At the r2SCAN+rVV10 level, H2INaSe [Pmma] shows a layer electron affinity of 1.63 eV, a layer thickness between outermost nuclei of 6.65 Å, a layer spacing in the crystal of 6.82 Å and a shortest contact between layers of 2.79 Å.

According to r2SCAN+rVV10, C6FeN6Pb2 [P-3] has a layer electron affinity of 0.84 eV, a layer thickness between outermost nuclei of 6.07 Å, a layer strain when freed of 5.5 %, a layer spacing in the crystal of 5.27 Å and a shortest contact between layers of 2.85 Å.

According to r2SCAN+rVV10, AcIMgPb [R-3m] has a layer electron affinity of 3.43 eV, a layer thickness between outermost nuclei of 11.61 Å, a layer strain when freed of 0.0 %, a layer spacing in the crystal of 14.84 Å and a shortest contact between layers of 4.28 Å.

At the r2SCAN+rVV10 level, BiClGa [P-1] shows a layer electron affinity of 3.81 eV, a layer thickness between outermost nuclei of 3.44 Å, a layer spacing in the crystal of 4.89 Å and a shortest contact between layers of 3.19 Å.